Simulation summary

With PET-OMat-S (machine-learned potential), we obtain for Cd$_{6}$Mo (Fm$\bar{3}$m, cubic) (remark: without LO-TO splitting) a top zone-centre optical mode of 175 cm^-1.
Calculations on PuK$_{3}$Rb$_{3}$Br$_{8}$ (R$\bar{3}$m, rhombohedral) with r²SCAN+rVV10 yield a hull distance of 29 meV per atom, a cohesive energy per atom of 3.31 eV/atom and a ρ$_{calc}$ of 3.52 g/cm3.
Calculations on Tm8SiP6 (Fm-3m) with DFT (r2SCAN) yield a ρ$_{calc}$ of 7.49 g/cm3, a ΔE vs. competing phases of 88 meV per atom and an electronic density of states at the Fermi level N(E$_{F}$) of 0.27 per eV per atom.
Calculations on Co$_{3}$Ge (Pm$\bar{3}$m, cubic) with OFR2 yield a density of states N(E) averaged over approximately E$_{F}$ ± 0.2 eV of 1.398 states/eV per atom, a mean Fermi speed of 1.590 10⁵ m/s, a spin polarization near E$_{F}$ of -76.63 % and a highest spin magnetic moment among all atomic sites of 1.081 Bohr magnetons.
Calculations on Al$_{2}$Sr$_{2}$O$_{5}$ (Immm, orthorhombic) with DFT (PBEsol) yield a formation energy of -2.74 eV/atom.
With DFT (r2SCAN), we obtain for CuNi$_{15}$Ge$_{4}$ (P4/mmm, tetragonal) a formation energy of -0.17 eV/atom.
Calculations on NpBiNa$_{2}$O$_{6}$ (P2$_{1}$/c, monoclinic) with r²SCAN with spin–orbit coupling yield a hole-band spin splitting of 0.00 meV, a coefficient α of the SOC-induced valence-band spin splitting of 0.00 eV Å, a spin-orbit-induced spin splitting in the conduction band of 0.00 meV and a spin-splitting parameter α of the conduction band of 0.00 eV Å.
With hybrid DFT (HSE06), we obtain for BiAs$_{3}$O$_{6}$ (Pnma, orthorhombic) a calculated band-gap energy of 4.37 eV.
Calculations on Sn$_{2}$PtSrSi (I4mm, tetragonal) with DFT (r2SCAN) yield a K$_{0}$ of 78 GPa.
Calculations on Y$_{3}$LaO$_{6}$ (R3, rhombohedral) with hybrid DFT (HSE06) yield a calculated band-gap energy of 5.73 eV.
With hybrid DFT (HSE06), we obtain for the (110) Cr$_{4}$AlNiS$_{8}$ surface (F$\bar{4}$3m, cubic) (terminated by S (out of CrS$_{2}$) over CrS (out of CrS$_{2}$), NiAlCr$_{2}$S$_{4}$ and CrS$_{2}$, from the bulk band edges) a surface electron affinity of 4.34 eV.
With r²SCAN+U, we obtain for NaGe2VO6 (C2/c) (at 300 K) a lattice thermal conductivity κ$_{L}$ in the a direction of 4.0 W/(m·K), a lattice thermal conductivity along the b axis of 4.1 W/(m·K) and a κ$_{ph}$ ∥ c of 5.7 W/(m·K).
Calculations on Pm-3m Ti3InN(111) on P63mc AlN(0001)A, fit 2 with r²SCAN+rVV10 with HSE06 band edges (remark: this method failed a lab check: a barrier's change between two metals on one substrate) yield an E$_{c}$ − E$_{F}$ at the interface of 2.24 eV and an E$_{F}$ − E$_{v}$ at the interface of 3.40 eV.
Calculations on Ir$_{2}$VTi$_{3}$ (P$\bar{3}$m1, trigonal) with DFT (r2SCAN) yield a ρλ along the worst axis of 17.7 ×10⁻¹⁶ Ω m² and a spin polarization of the current of -2 %.
With r²SCAN, against HSE06's band edges, we obtain for N on O's site in Li4Ba6Sr6Ag2Sc6Hf3O24Te6 (F222) an acceptor transition level of the dopant relative to the valence-band maximum of 0.07 eV and a depth ΔE of the deepest defect level from the closer of E$_{c}$ and E$_{v}$ of 0.07 eV.
Calculations on TiInSeS (R3m) (on the lattice of ZrInSeS) with DFT (PBEsol) yield a density of states N(E) averaged over approximately E$_{F}$ ± 0.2 eV of 0.715 states/eV per atom, a mean Fermi speed of 2.932 10⁵ m/s, a direction-averaged Drude plasma frequency of 3.086 eV, a Drude plasma frequency for light polarized in the basal plane of 3.573 eV, a free-carrier plasma energy in the c direction of 1.745 eV and a product of resistivity and electron mean free path, averaged over directions of 18.72 10⁻¹⁶ Ω m².
With a learned potential, on slabs that it relaxed and DFT didn't, we obtain for TaAu5 (P4/mmm) (face: (0 0 1)) a ⟨γ⟩_Wulff (MLIP-relaxed slabs, not DFT-relaxed) of 1.75 J m⁻², a relative area of the predominant {hkl} family on the equilibrium crystal shape (ECS), from MLIP-optimized slabs without DFT reoptimization of 39 %, a flatness of the Wulff polyhedron based on surface slabs relaxed only with a machine-learned force field of 1.16, an equilibrium crystal shape (ECS) elongation from MLFF-relaxed slabs without DFT relaxation of 1, a sphericity of the equilibrium crystal shape from slabs relaxed with a machine-learning potential rather than DFT of 0.95 and a proportion of the equilibrium habit covered by {001} faces, based on MLP-relaxed slabs without DFT re-relaxation of 17 %.
Calculations on RuAg$_{3}$O$_{3}$F$_{3}$ (R3, rhombohedral) with DFT (r2SCAN) yield a mean atomic volume of 13.3 Å^3/atom.
With r²SCAN shifted to the HSE06 gap, we obtain for Be$_{2}$Li$_{2}$S$_{3}$ (C2/c, monoclinic) a refractive index in the long-wavelength limit of 2.14, an optical permittivity ε$_{opt}$ of 4.58, a real part of the complex refractive index at 589 nm of 2.20, a long-wavelength Δn of 0.016, a Δn at 589 nm of 0.018 and an Abbe value of 29.
With DFT (r2SCAN), we obtain for RhNb$_{5}$Ta$_{6}$ (Immm, orthorhombic) an average QTAIM atomic volume of Ta of 17.7 Å^3, an average QTAIM atomic volume of Nb of 16.8 Å^3 and an average QTAIM atomic volume of Rh of 20.5 Å^3.
Calculations on In$_{3}$Rh$_{4}$Y (R$\bar{3}$m, rhombohedral) with DFT (r2SCAN) yield an average QTAIM atomic volume of Y of 13.2 Å^3, an average QTAIM atomic volume of Rh of 19.2 Å^3 and an average QTAIM atomic volume of In of 15.9 Å^3.
Calculations on PtNi$_{4}$La (Cmmm, orthorhombic) with DFT (r2SCAN) yield a shortest Ni–Ni distance of 2.42 Å, a nearest-neighbour Ni–Pt distance of 2.58 Å and a nearest-neighbour La–Ni distance of 2.88 Å.
With r²SCAN with spin–orbit coupling, we obtain for holes in B20 RhSi (P213) (remark: The undoped crystal's own electrons and holes change the coefficient by 10 μV/K or more up to 10²¹ per cm³ at 300 K, up to 10²¹ at 600 K and up to 10²¹ at 900 K, and the second set's often at heavier doping and lower temperature too. Those values hang on the overlap, and on giving electrons and holes the same relaxation time. HSE06 gives these bands no gap) a maximum PF/τ at 300 K of 6.9 ×10¹⁰ W/(m K² s), a maximum PF/τ at 600 K of 19 ×10¹⁰ W/(m K² s) and a maximum PF/τ at 900 K of 25 ×10¹⁰ W/(m K² s).
With HSE06 with spin–orbit coupling, we obtain for p-type transport in HfMgN$_{2}$ (I4$_{1}$/amd, tetragonal) a 900 K Seebeck coefficient when doped to 1e+18 carriers per cubic centimeter of 649 uV/K, a 900 K Seebeck coefficient when doped to 1e+19 carriers per cubic centimeter of 452 uV/K, a 900 K Seebeck coefficient when doped to 1e+20 carriers per cubic centimeter of 263 uV/K and a 900 K Seebeck coefficient when doped to 1e+21 carriers per cubic centimeter of 124 uV/K.
Calculations on Al$_{2}$GaInN$_{4}$ (R$\bar{3}$m, rhombohedral) (-1% [0001] uniaxial strain) with hybrid DFT (HSE06) yield a calculated lowest direct bandgap of 3.841 eV.
With DFT (r2SCAN), we obtain for NbO2 (P2/c) a ρλ along the worst axis of 81.4 ×10⁻¹⁶ Ω m².
With r²SCAN+rVV10 with HSE06 band edges, we obtain for a Cl$_{\mathrm{O}}$ center in Bi$_{6}$TeO$_{12}$ (R$\bar{3}$, rhombohedral) (Wyckoff position 18f (0.04, 0.2, 0.39)) a trap level E$_{t}$ − E$_{v}$ (-/+) of 2.04 eV and a trap depth E$_{c}$ − E$_{t}$ (-/+) of 1.49 eV.
Calculations on a Ni$_{\mathrm{Ta}}$ center in Ta$_{4}$Na$_{2}$O$_{11}$ (R$\bar{3}$c, rhombohedral) (18e position (0.36, 0, 0.25), grown under conditions most conducive to this defect) with r²SCAN with HSE06 band edges (remark: further charges may be stable) yield a defect formation energy at mid-gap of 1.72 eV.
With DFT (r2SCAN), we obtain for AlIrMnTi (I$\bar{4}$m2, tetragonal) a K$_{0}$ of 164 GPa.
With r²SCAN+rVV10, we obtain for NaCu2SbCl6 (R-3) a main component V$_{zz}$ of the EFG tensor at Na of -0.015 ×10²¹ V/m², an asymmetry parameter of the electric field gradient at Na of 0.00, a magnitude of e²qQ/h at the Na site of 0.038 MHz, a highest nuclear quadrupole resonance frequency of sodium of 0.019 MHz, a main component V$_{zz}$ of the EFG tensor at Cu of 9.63 ×10²¹ V/m² and an asymmetry parameter of the electric field gradient at Cu of 0.00.
With r²SCAN+D4, we obtain for Mg$_{4}$KSb$_{3}$ (R$\bar{3}$m, rhombohedral) a hole effective mass (harmonic mean over directions) of 0.313 m0.
With DFT (r2SCAN), we obtain for Ag$_{5}$La$_{4}$Ca (P4/mmm, tetragonal) a Drude plasma frequency of 4.28 eV, a root mean square (RMS) electron velocity on the Fermi surface of 5.11 ×10⁵ m/s, a λ × ρ$_{0}$ of 14.3 ×10⁻¹⁶ Ω m², a lowest free-carrier plasma energy of 3.56 eV, a highest plasma frequency ω$_{p}$ in any direction of 4.59 eV and a ρλ product along the best axis of 12.4 ×10⁻¹⁶ Ω m².